Calculated properties

Crystal & Space group & System & Method & Remark & 300 K emission peak width (FWHM) for capture of a VBM hole by the +1 charge state [eV] \\
\hline
Ba4TiN4 & P-1 & interstitial Ba & r2SCAN with HSE06 band edges & further charges may be stable & 0.36 \\